DFT results

Compound	Symmetry	Theory	Result
β-SrBr2	Fm-3m	DFT (LDA)	unit cell volume (12 atoms) 373.1 Å³; volume per atom 31.09 Å³
orthorhombic CrMn3Ni2	Amm2	DFT-PBEsol	cell volume V (Z = 2) 125.1 Å³; volume per atom 10.42 Å³
orthorhombic Ca3AlSb3	Cmce	r2SCAN+rVV10	volume of the conventional unit cell 1690 Å³; number of formula units Z 8
AgCuAlTe3	P1	DFT-PBEsol	volume of the unit cell (Z = 1) 166.8 Å³